First-principles data

ThS<sub>2</sub>O<sub>7</sub>(SO<sub>4</sub>) (No. 5) / r²SCAN+rVV10 / unit cell volume 390.6 Å³ / number of atoms in the cell 30
TaMoCo<sub>6</sub> (No. 107) / EAM (force field) / unit-cell volume 197.1 Å³ / number of atoms in the cell 16
SrLaAgZn (No. 6) / PET-MAD-S 1.6 (machine-learned potential) (remark: doubtful: it relaxed to a cell whose proportions differ from the given one's by over 8%) / cell volume V (4 atoms) 116.7 Å³
Pd<sub>8</sub>SiAs<sub>2</sub> (No. 12) / r2SCAN / conventional cell volume 330.9 Å³ / number of formula units Z 2
Na2InI3 (Immm) / WC / volume of the conventional unit cell (12 atoms) 427.1 Å³
W2C (Pbcn) / r2SCAN / unit-cell volume (12 atoms) 149.9 Å³ / volume per atom 12.49 Å³
4H-stannic selenide / PBE+D3(BJ) / cell volume V (Z = 2) 153.1 Å³ / volume per atom 25.51 Å³
ZrCuSi (No. 194) / HSE12s / cell volume V (6 atoms) 94.30 Å³
Ga<sub>2</sub>AlBN<sub>4</sub> (No. 111) / HSE06 / volume of the conventional unit cell 76.35 Å³ / number of formula units Z 1 / volume per atom 9.543 Å³
Mg3MnO4 (Pm-3m) / r²SCAN+U / unit-cell volume 78.64 Å³ / number of atoms in the cell 8 / volume per atom 9.830 Å³
PbZn<sub>2</sub>SnTe<sub>4</sub> (No. 47) / r2SCAN / volume of the conventional unit cell 230.0 Å³ / number of atoms in the cell 8 / volume per atom 28.76 Å³
PbHgSSe (Pmm2) / PET-OMat-S (machine-learned potential) / unit cell volume 114.1 Å³ / number of atoms in the cell 4 / volume per atom 28.52 Å³